First-principles data

1. BaGeAs₂O₈ (C2/m), +0.8% biaxial strain in the (001) plane: r2SCAN meta-GGA longest distance from As to its first shell of neighbours 1.722 Å, strain normal to the (001) plane -0.429 %